Bi2 In3 Mg1 [I4_1/amd] | r2SCAN+rVV10 | nearest-neighbour In–Bi distance 3.09 angstrom | nearest-neighbour Mg–Bi distance 3.09 angstrom | distance between nearest indium atoms 3.16 angstrom
geikielite (MgTiO3), substitutional nickel impurity at the magnesium site | HSE (remark: further charges may be stable) | acceptor ionization energy (0/−) 4.99 eV | (0/−) level's depth below the conduction band minimum 0.32 eV